With r²SCAN, we obtain for monoclinic Ca₂MgScS₄ [P2/m, monoclinic] a shortest Mg–S distance of 2.63 angstrom, a shortest Sc–S distance of 2.65 angstrom and a shortest Ca–S distance of 2.79 angstrom.

With r²SCAN, we obtain for tetragonal NiPd₉Pt₂ [P4/mmm, tetragonal] a shortest Ni–Pd distance of 2.69 angstrom, a shortest Pd–Pd bond length of 2.69 angstrom and a shortest Pd–Pt distance of 2.75 angstrom.

Calculations on tetragonal Cs₂RbH₃ [I4/mmm, tetragonal] with r2SCAN+rVV10 yield a shortest Rb–H distance of 2.97 angstrom and a shortest Cs–H distance of 3.10 angstrom.

With r²SCAN, we obtain for rhombohedral Cu₂Cr₃HfSe₈ [R3̄m, rhombohedral] a shortest Cu–Se distance of 2.37 angstrom, a shortest Cr–Se distance of 2.55 angstrom and a shortest Hf–Se distance of 2.65 angstrom.

Calculations on monoclinic CuPuGeTe₃ [P2₁/m, monoclinic] with r2SCAN+rVV10 yield a shortest Cu–Cu bond length of 2.55 angstrom, a shortest Cu–Te distance of 2.62 angstrom, a shortest Ge–Te distance of 2.84 angstrom and a shortest Pu–Te distance of 3.19 angstrom.

With r2SCAN+U, we obtain for trigonal Sr₃Mn₂GaO₉ [P3̄m1, trigonal] a shortest Mn–O distance of 1.86 angstrom, a shortest Ga–O distance of 1.96 angstrom and a shortest Sr–O distance of 2.71 angstrom.

Calculations on orthorhombic Ra₂MgSb₂ [Ibam, orthorhombic] with r2SCAN+rVV10 yield a shortest Mg–Sb distance of 2.89 angstrom and a shortest Ra–Mg distance of 3.63 angstrom.

Calculations on MnPd8Ge2 [C2/m] with r²SCAN yield a shortest Pd–Ge distance of 2.41 angstrom and a shortest Mn–Pd distance of 2.63 angstrom.

With r2SCAN+rVV10, we obtain for Cs2PaI2Cl4 [I4/mmm] a shortest Pa–Cl distance of 2.63 angstrom, a shortest Pa–I distance of 3.04 angstrom and a shortest Cs–Cl distance of 3.91 angstrom.

With r2SCAN+rVV10, we obtain for triclinic C₁₀H₄Cl₂N₂S [P1̄, triclinic] a shortest C–H distance of 1.08 angstrom, a shortest C–N distance of 1.29 angstrom, a shortest C–C bond length of 1.37 angstrom, a shortest N–S distance of 1.63 angstrom and a shortest C–Cl distance of 1.71 angstrom.

Calculations on monoclinic TlIn₂UCl₈ [P2/m, monoclinic] with r2SCAN+rVV10 yield a shortest U–Cl distance of 2.51 angstrom, a shortest In–Cl distance of 2.80 angstrom and a shortest Tl–Cl distance of 3.19 angstrom.

With r²SCAN, we obtain for tetragonal Sr₂AuGa₇ [P4̄m2, tetragonal] a shortest Ga–Ga bond length of 2.54 angstrom, a shortest Au–Ga distance of 2.62 angstrom and a shortest Sr–Ga distance of 3.37 angstrom.

With r²SCAN, we obtain for hexagonal Zr₃Fe₃CuGe₂ [P6̄2m, hexagonal] a shortest Fe–Cu distance of 2.47 angstrom, a shortest Fe–Ge distance of 2.60 angstrom and a shortest Zr–Cu distance of 2.67 angstrom.

With r²SCAN, we obtain for orthorhombic YMg₂Ru [Cmcm, orthorhombic] a shortest Mg–Ru distance of 2.74 angstrom and a shortest Y–Ru distance of 2.88 angstrom.

With r2SCAN+rVV10, we obtain for rhombohedral BaCaIrGa [R3m, rhombohedral] a shortest Ir–Ga distance of 2.49 angstrom, a shortest Ca–Ga distance of 3.06 angstrom and a shortest Ba–Ir distance of 3.33 angstrom.

With r²SCAN, we obtain for monoclinic Sr₈Pd₂Au [C2/m, monoclinic] a shortest Sr–Au distance of 3.05 angstrom and a shortest Sr–Pd distance of 3.07 angstrom.

With r²SCAN, we obtain for orthorhombic Rb₇Au₅O₂ [Immm, orthorhombic] a shortest Au–O distance of 2.01 angstrom, a shortest Rb–O distance of 2.66 angstrom and a shortest Rb–Au distance of 3.45 angstrom.

With r²SCAN, we obtain for Ba6Ag5Zn [Cmmm] a shortest Ba–Ag distance of 3.49 angstrom and a shortest Ba–Zn distance of 3.51 angstrom.

With r²SCAN, we obtain for trigonal CsK₂Yb(PO₄)₂ [P3̄m1, trigonal] a shortest P–O distance of 1.51 angstrom, a shortest Yb–O distance of 2.21 angstrom, a shortest K–O distance of 2.66 angstrom and a shortest Cs–O distance of 3.23 angstrom.

With r²SCAN, we obtain for hexagonal Ru₆ZnP₄ [P6̄m2, hexagonal] a shortest Ru–P distance of 2.29 angstrom and a shortest Zn–P distance of 2.86 angstrom.

Calculations on NiIn2 [Fddd] with r²SCAN yield a shortest Ni–In distance of 2.65 angstrom.

With r²SCAN, we obtain for monoclinic ScPdAs [P2₁/m, monoclinic] a shortest Pd–As distance of 2.51 angstrom and a shortest Sc–As distance of 2.74 angstrom.

With r²SCAN, we obtain for Ag2CoTi2S6 [C2/m] a shortest Co–S distance of 2.28 angstrom, a shortest Ag–S distance of 2.37 angstrom and a shortest Ti–S distance of 2.38 angstrom.

Calculations on orthorhombic CuCdSnO₄ [Imma, orthorhombic] with r2SCAN+U yield a shortest Cu–O distance of 2.01 angstrom, a shortest Sn–O distance of 2.07 angstrom and a shortest Cd–O distance of 2.17 angstrom.